PBE gives fcc Ca a unit cell volume (4 atoms) of 168.9 Å³ and a volume per atom of 42.23 Å³.
PBEsol gives Ti6AlSiC4 [P-6m2, hexagonal] a unit cell volume (Z = 1) of 145.0 Å³.
r2SCAN gives Nd3Ga [Pm-3m, cubic] a unit cell volume (Z = 1) of 114.0 Å³.
TM predicts that Ti2Co6B [Fm-3m, cubic] has a unit cell volume (36 atoms) of 385.9 Å³.
PBE+U gives Fe3AsO7 [R3m, rhombohedral] a unit cell volume (hexagonal axes) of 415.5 Å³ and a number of atoms in the cell of 33.
r2SCAN predicts that LiScAs2O7 [C2, monoclinic] has a unit cell volume of 274.1 Å³, a number of atoms in the cell of 22 and a volume per atom of 12.46 Å³.
rev-vdW-DF2 predicts that WReSe2Te2 [P3m1, trigonal] has a unit cell volume (6 atoms) of 135.9 Å³.
PET-OMat-S (machine-learned potential) gives Zr2Ti2VN5 [R3m, rhombohedral] a unit cell volume (hexagonal axes) of 313.7 Å³, a number of formula units Z of 3 and a volume per atom of 10.46 Å³.
r2SCAN predicts that Ga2N [Cm, monoclinic] has a unit cell volume (36 atoms) of 503.6 Å³ and a volume per atom of 13.99 Å³.
PBEsol gives Ti3Rh2Pt2 [C2/m, monoclinic] a unit cell volume (Z = 2) of 206.5 Å³.
PET-OMat-S+D3(BJ) (machine-learned potential) predicts that orthorhombic ZnSnN2 [Pna21] has a unit cell volume (Z = 4) of 217.7 Å³.
r2SCAN gives HfSnS4 [I-4m2, tetragonal] a unit cell volume of 303.9 Å³ and a number of formula units Z of 2.
PBEsol gives w-BN [P63mc, hexagonal] a unit cell volume (Z = 2) of 23.54 Å³.
SG4 gives Rb2HgBi [Cmcm, orthorhombic] a unit cell volume (16 atoms) of 655.5 Å³.
r2SCAN predicts that KMgSb [P4/nmm, tetragonal] has a unit cell volume (Z = 2) of 191.6 Å³.
PBEsol gives Sc6Cu4AlIn [I4/mmm, tetragonal] a unit cell volume of 427.6 Å³ and a number of formula units Z of 2.
r2SCAN predicts that V2W2Cl9 [P1] has a unit cell volume (26 atoms) of 679.1 Å³.
r2SCAN predicts that SrRhSi [Pnma, orthorhombic] has a unit cell volume (Z = 4) of 237.7 Å³.
HSE06 gives CsLaCdCl6 [P312, trigonal] a unit cell volume (9 atoms) of 339.5 Å³ and a volume per atom of 37.73 Å³.
HSE06 predicts that AcP [Fm-3m, cubic] has a unit cell volume of 249.0 Å³, a number of atoms in the cell of 8 and a volume per atom of 31.13 Å³.
PBEsol predicts that BaSrMo2O8 [Pm, monoclinic] has a unit cell volume of 192.3 Å³ and a number of formula units Z of 1.
r2SCAN gives LiRhTiO4 [Imma] a unit cell volume (Z = 4) of 296.0 Å³.
r2SCAN+rVV10 gives KGe5As3P4 [Pmc21, orthorhombic] a unit cell volume of 711.1 Å³, a number of atoms in the cell of 26 and a volume per atom of 27.35 Å³.
r2SCAN gives MgVSiO4 [Imma, orthorhombic] a unit cell volume (28 atoms) of 270.2 Å³.